Calculated properties

| formula | space group | theory | remark | result |
|---|---|---|---|---|
| Au₅Li₄ | I4/mmm | GGA-PBEsol | - | conventional cell volume (Z = 2) 284.7 Å³ |
| CoV | P2₁/m | CHGNet 0.3.0 (machine-learned potential) | - | conventional cell volume 47.77 Å³; number of formula units Z 2 |
| HfZrAlN3 | P3m1 | r²SCAN | - | conventional cell volume (Z = 1) 64.49 Å³ |
| NaCdPTe4 | I-4 | r²SCAN | - | conventional cell volume (Z = 2) 534.1 Å³ |
| CsCuF₆Ga | Imma | r²SCAN | - | conventional cell volume (36 atoms) 545.0 Å³ |
| Ca₃O₆Rh | Fm3̄m | r²SCAN | - | conventional cell volume (40 atoms) 532.2 Å³ |
| Fe₂NNiZn | P4/mmm | PET-OMat-S (machine-learned potential) | - | conventional cell volume 54.43 Å³; number of formula units Z 1 |
| Ba₂CdO₆Se | Fm3̄m | BEEF-vdW | - | conventional cell volume (Z = 4) 573.9 Å³ |
| Co₄Ga₃Mn | Fmm2 | r²SCAN | - | conventional cell volume 376.0 Å³; number of atoms in the cell 32 |
| CoMn₂Sn | F4̄3m | GGA-PBEsol | doubtful | conventional cell volume (Z = 4) 207.2 Å³ |
| GeSi₃Ta₂ | Amm2 | GGA-PBE | - | conventional cell volume 181.7 Å³; number of formula units Z 2; volume per atom 15.15 Å³ |
| NbPd | P4/nmm | HISS | - | conventional cell volume (4 atoms) 65.28 Å³ |